Computed values

Calculations on chalcopyrite AgAlSe2 (I-42d) with OFR2 yield a conventional cell volume of 385.4 Å³ and a number of formula units Z of 4. Calculations on Al8 Y1 Zr3 (R3m) with DFT (LDA) yield a conventional cell volume (hexagonal axes) of 632.0 Å³ and a number of atoms in the cell of 36. Calculations on Sr4 Zn1 (I4/m) with DFT-HSE06 yield a conventional cell volume (Z = 2) of 460.3 Å³ and a volume per atom of 46.03 Å³. With SCAN, we obtain for Co1 Pt1 (Pm-3m) a conventional cell volume of 27.03 Å³, a number of atoms in the cell of 2 and a volume per atom of 13.52 Å³.